With r2SCAN, we obtain for Rh9Cu [#166] a conventional cell volume (hexagonal axes, Z = 3) of 406.5 Å³.

With r2SCAN+U, we obtain for Sr2CeNiO6 [#14] a conventional cell volume of 261.4 Å³ and a number of formula units Z of 2.

With r2SCAN+rVV10, we obtain for C10H12N2 [#14] a conventional cell volume of 400.3 Å³ and a number of atoms in the cell of 48.

Calculations on ScHf2TiP4 [#10] with r2SCAN yield a conventional cell volume of 140.0 Å³ and a number of formula units Z of 1.

Calculations on InSc2N3 [#139] with PBE yield a conventional cell volume of 144.9 Å³ and a number of atoms in the cell of 12.

With MACE-MPA-0 (machine-learned potential), we obtain for CsRbSnBr6 [F-43m] a conventional cell volume (36 atoms) of 1387 Å³.

Calculations on Zn2SeTe [#115] with PET-OMat-S (machine-learned potential) yield a conventional cell volume of 106.2 Å³, a number of formula units Z of 1 and a volume per atom of 26.55 Å³.

Calculations on PbGePAs [#8] with PBEsol yield a conventional cell volume of 173.8 Å³ and a number of atoms in the cell of 8.